DFT results

rhombohedral PbZrO$_3$ (R3c, No. 161) by r²SCAN => unit cell volume (hexagonal axes) 437.1 Å³, number of atoms in the cell 30
AlB$_3$N$_4$ (P$\bar{4}$m2, No. 115) by r²SCAN => volume of the conventional unit cell 55.39 Å³, number of atoms in the cell 8
CsSnH (Ama2) by r2SCAN+SOC => unit cell volume (Z = 4) 413.0 Å³
Rb$_2$Sc$_2$SnS$_6$ (C2/m, No. 12) by r2SCAN+rVV10 => unit-cell volume (Z = 2) 570.0 Å³
Pd$_2$InGa (P6$_3$/mmc, No. 194) by GGA-PBEsol => conventional cell volume 134.7 Å³, number of formula units Z 2, volume per atom 16.84 Å³
Mo$_2$SiGe$_3$ (Pm, No. 6) by GGA-PBEsol => unit cell volume 181.2 Å³, number of atoms in the cell 12
Pd2CuSn (P4/mmm) by rev-vdW-DF2 => volume of the conventional unit cell (Z = 1) 61.88 Å³
La$_3$BiSe$_2$ (P$\bar{3}$m1, No. 164) by r²SCAN => cell volume V (Z = 1) 186.5 Å³
L21-TiNi$_2$Al by r²SCAN => unit-cell volume (Z = 4) 200.2 Å³
CsKB$_6$H$_6$ (F$\bar{4}$3m, No. 216) by SCAN => unit cell volume 787.6 Å³, number of formula units Z 4
Y$_2$Zr$_2$N$_3$ (C2/m, No. 12) by r²SCAN => unit cell volume (Z = 2) 217.0 Å³
Ni9GaGe2 (P4/mmm) by GGA-PBEsol => unit cell volume 131.6 Å³, number of formula units Z 1, volume per atom 10.97 Å³
Li$_2$MgTaNb$_3$O$_8$ (R$\bar{3}$m, No. 166) by HSE06 => unit cell volume (hexagonal axes) 949.5 Å³, number of formula units Z 6
RbAuI$_3$ (C2/m, No. 12) by r2SCAN+rVV10 => cell volume 794.6 Å³, number of atoms in the cell 20
TaRuN (P4/nmm, No. 129) by LDA => unit cell volume (Z = 2) 69.07 Å³, volume per atom 11.51 Å³
Ga$_4$NP$_2$As (Cm, No. 8) by GGA-PBEsol => unit cell volume 290.3 Å³, number of atoms in the cell 16
Co2IrPd6 (P-3m1) by r²SCAN => cell volume 126.5 Å³, number of atoms in the cell 9, volume per atom 14.06 Å³
NaCl-type MgPo by r2SCAN+rVV10 => unit cell volume 227.6 Å³, number of formula units Z 4
NiCu (Cmmm, No. 65) by MEAM (force field) => unit-cell volume (4 atoms) 45.57 Å³
Pd$_2$PtSb (F$\bar{4}$3m, No. 216) by r²SCAN => volume of the conventional unit cell (Z = 4) 262.6 Å³, volume per atom 16.41 Å³
LiZn2Ge (Fm-3m) by r²SCAN => unit cell volume (16 atoms) 247.8 Å³
TaWTi2C4 (P3m1) by SOGGA => unit cell volume (8 atoms) 84.74 Å³
Zn$_2$As$_2$O$_7$ (C2/m, No. 12) by CHGNet 0.3.0 (machine-learned potential) => volume of the conventional unit cell 273.7 Å³, number of formula units Z 2, volume per atom 12.44 Å³
GaNbS$_4$ (P$\bar{6}$m2, No. 187) by PBE+D3(BJ) => cell volume V (6 atoms) 109.7 Å³, volume per atom 18.29 Å³